formula & symmetry & functional & result \\
\hline
Hf3Pt4Zn2 & C2/m & DFT (r2SCAN) & imaginary part of the interband dielectric function at 0.5 eV 67; imaginary part of the interband dielectric function at 0.75 eV 47; imaginary part of the interband dielectric function at 1 eV 37; imaginary part of the interband dielectric function at 1.25 eV 31; imaginary part of the interband dielectric function at 1.5 eV 25; imaginary part of the interband dielectric function at 2 eV 15 \\
CaY3Ag2 & Pmc21 & DFT (r2SCAN) & imaginary part of the interband dielectric function at 0.5 eV 62; imaginary part of the interband dielectric function at 0.75 eV 41; imaginary part of the interband dielectric function at 1 eV 27; imaginary part of the interband dielectric function at 1.25 eV 22; imaginary part of the interband dielectric function at 1.5 eV 20; imaginary part of the interband dielectric function at 2 eV 13 \\
tetragonal EuPb & P4/mmm, no. 123 & DFT (r2SCAN) & imaginary part of the interband dielectric function at 3 eV 11; imaginary part of the interband dielectric function at 5 eV 6.7 \\
orthorhombic Mo$_2$Ni$_6$P$_3$ & Pmmn, no. 59 & DFT (r2SCAN) & imaginary part of the interband dielectric function at 3 eV 14; imaginary part of the interband dielectric function at 5 eV 8.6 \\
orthorhombic Sc$_2$IrGa$_3$ & Fmmm, no. 69 & DFT (r2SCAN) & imaginary part of the interband dielectric function at 3 eV 16; imaginary part of the interband dielectric function at 5 eV 11 \\
hexagonal Hf$_3$Zr$_3$AlSb$_2$ & P$\bar{6}$2m, no. 189 & DFT (r2SCAN) & imaginary part of the interband dielectric function at 3 eV 14; imaginary part of the interband dielectric function at 5 eV 8.5 \\
cubic Cr₂MoV & F-43m & DFT (r2SCAN) & imaginary part of the interband dielectric function at 0.5 eV 40; imaginary part of the interband dielectric function at 0.75 eV 36; imaginary part of the interband dielectric function at 1 eV 20; imaginary part of the interband dielectric function at 1.25 eV 16; imaginary part of the interband dielectric function at 1.5 eV 23; imaginary part of the interband dielectric function at 2 eV 38 \\
tetragonal YMg$_4$Au$_5$ & P4/mmm, no. 123 & DFT (r2SCAN) & imaginary part of the interband dielectric function at 0.5 eV 96; imaginary part of the interband dielectric function at 0.75 eV 36; imaginary part of the interband dielectric function at 1 eV 23; imaginary part of the interband dielectric function at 1.25 eV 22; imaginary part of the interband dielectric function at 1.5 eV 20; imaginary part of the interband dielectric function at 2 eV 14 \\
tetragonal Sc$_2$SbN & P4/nmm, no. 129 & DFT (r2SCAN) & imaginary part of the interband dielectric function at 0.5 eV 22; imaginary part of the interband dielectric function at 0.75 eV 12; imaginary part of the interband dielectric function at 1 eV 17; imaginary part of the interband dielectric function at 1.25 eV 13; imaginary part of the interband dielectric function at 1.5 eV 12; imaginary part of the interband dielectric function at 2 eV 11 \\
Zr3Ru2Ir & P4/mmm & DFT (r2SCAN) & imaginary part of the interband dielectric function at 0.5 eV 85; imaginary part of the interband dielectric function at 0.75 eV 43; imaginary part of the interband dielectric function at 1 eV 32; imaginary part of the interband dielectric function at 1.25 eV 25; imaginary part of the interband dielectric function at 1.5 eV 23; imaginary part of the interband dielectric function at 2 eV 17 \\
tetragonal SrAl$_2$ & P4/nmm, no. 129 & DFT (r2SCAN) & imaginary part of the interband dielectric function at 3 eV 14; imaginary part of the interband dielectric function at 5 eV 4.1 \\
tetragonal V$_5$FeRu$_4$ & P4/mmm, no. 123 & DFT (r2SCAN) & imaginary part of the interband dielectric function at 3 eV 32; imaginary part of the interband dielectric function at 5 eV 12 \\
rhombohedral Sr$_3$Y$_3$ScTe$_8$ & R$\bar{3}$m, no. 166 & r²SCAN+rVV10 & imaginary part of the interband dielectric function at 3 eV 4.4; imaginary part of the interband dielectric function at 5 eV 8.3 \\
monoclinic ScZn$_{11}$Si & C2/m, no. 12 & DFT (r2SCAN) & imaginary part of the interband dielectric function at 0.5 eV 74; imaginary part of the interband dielectric function at 0.75 eV 53; imaginary part of the interband dielectric function at 1 eV 50; imaginary part of the interband dielectric function at 1.25 eV 53; imaginary part of the interband dielectric function at 1.5 eV 48; imaginary part of the interband dielectric function at 2 eV 42 \\
RhPd2PtSn2 & Pmc21 & DFT (r2SCAN) & imaginary part of the interband dielectric function at 3 eV 11; imaginary part of the interband dielectric function at 5 eV 7.6 \\
BaAgZnGa2 & I-4m2 & DFT (r2SCAN) & imaginary part of the interband dielectric function at 3 eV 8.4; imaginary part of the interband dielectric function at 5 eV 5.2 \\